DFT results

A Te monovacancy (V(Te)) in AlGaCu2Te4 in I-4, tetragonal was studied in the study of a defect in HSE06 (with r2SCAN+rVV10's lattice and size correction), where its HSE06 defect acceptor level above the VBM equals 1.07 eV, its distance of the deepest anion-vacancy transition level from the closest band edge in HSE06 equals 0.62 eV and its HSE06 donor ionization energy equals 1.58 eV.

An As substitutional on Ge (As(Ge)) in GeSi2Se6 in C2/c, monoclinic was studied in the study of a defect in HSE06 (on r2SCAN+rVV10's structures), where its HSE06 defect acceptor level above the VBM equals 1.28 eV, its ionisation energy of the defect's deepest level with respect to the nearer band edge (HSE06) equals 0.90 eV and its EC − ED of the dopant (HSE06) equals 1.18 eV.